Au1 O2 Sc1 (#166); r2SCANh; computed band gap 2.9 eV
Ge1 Si1 (#51); r²SCAN; energy of formation 0.0 eV/atom
HfO2: polar orthorhombic HfO2 with 3 Si and 1 H added, and 3 Hf removed, in charge state −1, structure ae427d; PBEsol; energy from the start -1.75 eV
Al2 N1 P1 (#160); LDA; elastic constant C44 49.98 GPa; Poisson's ratio (Hill average) 0.296; Vickers hardness (empirical estimate) 8.400 GPa; longitudinal speed of sound in a polycrystal 8.291 km/s; transverse speed of sound in a polycrystal 4.459 km/s; elastic Debye temperature 605.3 K